{"formula": "amorphous Ge49Si8Te29Se14", "xc": "r2SCAN+rVV10", "remark": "a learned potential made the glass; this method failed its lab check; its conductivities tend to be low", "κ_AF at 100 K [W/(m·K)]": 0.165, "κ_AF at 150 K [W/(m·K)]": 0.175, "κ_AF at 200 K [W/(m·K)]": 0.180, "κ_AF at 250 K [W/(m·K)]": 0.182, "κ_AF at 400 K [W/(m·K)]": 0.184, "κ_AF at 500 K [W/(m·K)]": 0.185}
{"formula": "PbBrF (001)/CsF (100) interface", "xc": "r2SCAN+rVV10", "W_sep [J m⁻²]": 0.175, "shortest distance across the interface [Å]": 3.99, "interface dipole potential [eV]": 0.467}
{"formula": "rhombohedral Ge6SnSe8", "sg": "No. 148", "xc": "rVV10", "calculated E_g (direct) [eV]": 0.166}
{"formula": "hexagonal lanthanum(III) oxide", "case": "complex of an Y substitutional on La and a vacant O site", "xc": "r2SCAN", "metastable acceptor ionization energy (0/-) [eV]": 4.29, "metastable E(-/2-) - E_VBM [eV]": 4.31}